First-principles data

Compound	Symmetry	Functional	M_tot [μB per formula unit]
Cs2TlFeF6	Fm-3m	r2SCAN+U	0.00